Calculated properties

Q: What does HSE06 give for rhombohedral Cd₃GeCl₈ (#166)?
A: The calculated monolayer band gap is 4.22 eV.

Task: estimate the HSE06 result for VSe2 (R3m).
Answer: calculated monolayer band gap 0.92 eV

Q: What does HSE06 give for monoclinic C₄H₅CdClN₂O₃ (#14)?
A: The calculated monolayer band gap is 5.51 eV.

Task: estimate the r²SCAN+rVV10 result for rhombohedral ZnNiCaSr (#160).
Answer: calculated monolayer band gap 0.00 eV

Task: estimate the HSE06 result for monoclinic Pd₂TeSe₃ (#12).
Answer: calculated monolayer band gap 0.66 eV

Q: What does r²SCAN+rVV10 give for triclinic KI₄ (#1)?
A: The calculated monolayer band gap is 0.00 eV.

Task: estimate the HSE06 result for monoclinic Pd₂NiSe₆ (#12).
Answer: calculated monolayer band gap 0.81 eV

Task: estimate the r²SCAN+rVV10 result for C14H10CdO6 (P2/c).
Answer: calculated monolayer band gap 3.60 eV and calculated minimum direct band gap of the monolayer 3.65 eV